Simulation summary

formula  space group  functional  3d-projected local density of states at the Fermi level per eV per titanium atom  4d-projected local density of states at the Fermi level per eV per ruthenium atom  5s-projected local density of states at the Fermi level per eV per antimony atom  5p-projected local density of states at the Fermi level per eV per antimony atom
titanium ruthenium antimonide Ti6RuSb2  P-62m  DFT-r2SCAN  0.99  0.54  0.005  0.062